Computed values

MACE-MPA-0 (machine-learned potential) run on URuSn₅ in P4/mmm finished: G_Hill = 31.97 GPa, Young's modulus (Voigt–Reuss–Hill average) = 85.58 GPa, second-order elastic constant C11 = 143.4 GPa, second-order elastic constant C12 = 59.19 GPa, second-order elastic constant C13 = 65.99 GPa, second-order elastic constant C33 = 125.7 GPa